orthorhombic Rb2MnTe2 (Ibam), 300 K | r2SCAN+rVV10 | lattice thermal conductivity along the a axis within a single 100 nm grain: 0.52 W m-1 K-1 | κL ∥ b (within one 100 nm grain): 0.47 W m-1 K-1 | κL ∥ c (within one 100 nm grain): 1.0 W m-1 K-1
monoclinic VCo2Pt8 (C2/m) | r²SCAN | plasma energy ħω_p: 3.50 eV | root-mean-square Fermi velocity: 2.75 ×10⁵ m/s | product of electrical resistivity ρ and carrier mean free path λ: 12.4 ×10⁻¹⁶ Ω m² | minimum plasma frequency: 3.18 eV | max. plasma freq.: 3.76 eV | electrical resistivity times electron mean free path (ρ·λ) for transport along the best axis: 10.4 ×10⁻¹⁶ Ω m²